Computed values

formula; symmetry; functional; calculated VBM–CBM gap [eV]
orthorhombic Ba4GaTaO8; Cmmm; r2SCAN; 3.81